Calculated properties

We ran r²SCAN+rVV10 on LiLaGeSe4 [Ama2] and found that its unit cell volume (28 atoms) is 712.6 Å³ and its volume per atom is 25.45 Å³.